compound & space group & theory & result \\
\hline
trigonal Cu₃YP₂ & P3̄m1, No. 164 & r²SCAN+rVV10+SOC & unit cell volume (6 atoms) 88.33 Å³; volume per atom 14.72 Å³ \\
Hf4PtC3 & P63/mmc & DFT (r2SCAN) & cell volume (16 atoms) 225.6 Å³ \\
delafossite CuYO₂ & R3̄m, No. 166 & DFT (r2SCAN) & conventional cell volume (hexagonal axes) 183.7 Å³; number of atoms in the cell 12 \\
cubic CoKCs₂H₆ & Fm3̄m, No. 225 & MACE-MPA-0 (machine-learned potential) & conventional cell volume (40 atoms) 653.5 Å³ \\
τ-boride Co₂₁Hf₂B₆ & - & DFT (r2SCAN) & unit-cell volume 1166 Å³; number of atoms in the cell 116 \\
cubic RhTlCs₂F₆ & Fm3̄m, No. 225 & DFT (r2SCAN) & cell volume (40 atoms) 786.0 Å³; volume per atom 19.65 Å³ \\
trigonal Al₂NbTi₃C₂ & P3m1, No. 156 & r²SCAN+D3(BJ)-ATM+SOC & conventional cell volume (Z = 1) 111.0 Å³ \\
rhombohedral Ga₇P₂As₂Sb₃ & R3m, No. 160 & PET-OMat-S (machine-learned potential) & conventional cell volume (hexagonal axes, Z = 3) 1073 Å³; volume per atom 25.54 Å³ \\
monoclinic Ni₂PtFe₃ & C2/m, No. 12 & EAM (force field) & unit cell volume (Z = 2) 138.4 Å³; volume per atom 11.54 Å³ \\
tetragonal GaHg₂CuSe₄ & I4̄, No. 82 & r²SCAN+rVV10+SOC & unit-cell volume 397.2 Å³; number of atoms in the cell 16 \\
orthorhombic La₃P₂Te & Immm, No. 71 & OFR2 & conventional cell volume 346.5 Å³; number of atoms in the cell 12 \\
rhombohedral Nb₃TiCa₃N₈ & R3̄m, No. 166 & DFT (r2SCAN) & volume of the conventional unit cell (hexagonal axes, Z = 3) 563.0 Å³ \\
CsCl-type cobalt aluminide & - & EAM (force field) & cell volume V (2 atoms) 26.15 Å³ \\
La16RhSi11 & P-4 & DFT (r2SCAN) & unit cell volume (Z = 1) 808.6 Å³ \\
tetragonal TaNbGe & I4/mmm, No. 139 & SevenNet-0 (machine-learned potential) & conventional cell volume 210.1 Å³; number of formula units Z 4 \\
orthorhombic IrGdGe & Pnma, No. 62 & DFT (r2SCAN) & volume of the unit cell (Z = 4) 228.5 Å³ \\